Simulation summary

- TlF in P4/nmm, #129: r²SCAN+rVV10+SOC unit cell volume (Z = 2) 80.72 Å³
- Tm2Cr2O7 in Cm: r²SCAN+U unit cell volume 300.3 Å³, number of atoms in the cell 22
- Be₂Sn₂P₂BiSb in P1, #1: HSE06 unit cell volume (8 atoms) 191.3 Å³
- Li₃As in P6₃/mmc, #194: GGA-PBE unit cell volume (Z = 2) 128.8 Å³
- InAlS2 in C2: r²SCAN (remark: doubtful: this method may have relaxed the cell to another structure than the given one) unit cell volume (16 atoms) 423.8 Å³, volume per atom 26.49 Å³
- MgZn₂S₃ in Cmc2₁, #36: HSE06 unit cell volume (24 atoms) 500.9 Å³
- RbAgNb4P2S20 in P1: HSEsol unit cell volume (28 atoms) 661.4 Å³
- Zr₂TiAuN in P4/mmm, #123: MACE-MPA-0 (machine-learned potential) unit cell volume 82.80 Å³, number of atoms in the cell 5
- CaBiO₂Cl in Cmcm, #63: r²SCAN unit cell volume (20 atoms) 373.2 Å³
- Si-III: EDIP (force field) unit cell volume 299.3 Å³, number of atoms in the cell 16, volume per atom 18.71 Å³
- SrBiFeTiO₆ in R3, #146: r²SCAN+U unit cell volume (hexagonal axes) 371.7 Å³, number of formula units Z 3
- LiSc3Pd4 in Im-3m: GGA-PBEsol unit cell volume 264.0 Å³, number of formula units Z 2
- KCuC2 in C2/m: OFR2 unit cell volume 173.0 Å³, number of formula units Z 2, volume per atom 21.63 Å³
- HfTiSnO₆ in P312, #149: WC unit cell volume (9 atoms) 104.0 Å³, volume per atom 11.55 Å³
- Ba₂TiSnO₆ in Fm-3m, #225: rigid-ion Morse (force field) unit cell volume (Z = 4) 536.0 Å³, volume per atom 13.40 Å³
- Sr4MnTi3O12 in Im-3m: r²SCAN+U unit cell volume 467.6 Å³, number of atoms in the cell 40
- TiTa₂Mo₅ in I4/mmm, #139: GGA-PBEsol unit cell volume 252.4 Å³, number of atoms in the cell 16, volume per atom 15.78 Å³
- Ga₄TeSe₃ in P3m1, #156: r²SCAN+D3(BJ) unit cell volume 415.3 Å³, number of atoms in the cell 16, volume per atom 25.96 Å³
- perovskite RbMnF3 in Pm-3m: r²SCAN+D4 unit cell volume 75.50 Å³, number of formula units Z 1
- LaRu3B2 in P6/mmm: LDA unit cell volume 78.24 Å³, number of atoms in the cell 6
- LaCuGe in P-6m2, #187: WC unit cell volume (3 atoms) 63.94 Å³
- Cd₄SnSb in P4/mmm, #123: MACE-MPA-0 (machine-learned potential) unit cell volume (6 atoms) 171.8 Å³
- ZrMoCo₄ in F-43m, #216: GGA-PBEsol unit cell volume 296.9 Å³, number of atoms in the cell 24, volume per atom 12.37 Å³
- Ni₃Sn₂Bi₂ in Cm, #8: MACE-MPA-0 (machine-learned potential) unit cell volume 278.6 Å³, number of atoms in the cell 14, volume per atom 19.90 Å³
- In₆P₃AsSb₂ in P3m1, #156: LDA unit cell volume (Z = 1) 338.1 Å³
- Li₃Tb₂YS₆ in C2/m, #12: r²SCAN unit cell volume 493.0 Å³, number of atoms in the cell 24, volume per atom 20.54 Å³
- MgCd₂Zn₂Se₅ in C2/m, #12: MACE-MPA-0 (machine-learned potential) unit cell volume (20 atoms) 428.6 Å³
- IrCo5 in Amm2: GGA-PBE unit cell volume 138.9 Å³, number of formula units Z 2, volume per atom 11.58 Å³
- ThGeSe in I4/mmm, #139: r²SCAN+rVV10 unit cell volume 287.6 Å³, number of formula units Z 4, volume per atom 23.97 Å³
- TaVO₃(OH) in P2₁, #4: r²SCAN+rVV10 unit cell volume (14 atoms) 138.0 Å³, volume per atom 9.860 Å³
- Cs₂NiO₃ in Cmcm, #63: HSE06 unit cell volume 544.1 Å³, number of atoms in the cell 24, volume per atom 22.67 Å³
- Fe₅Si in P-3m1, #164: r²SCAN unit cell volume 68.76 Å³, number of formula units Z 1, volume per atom 11.46 Å³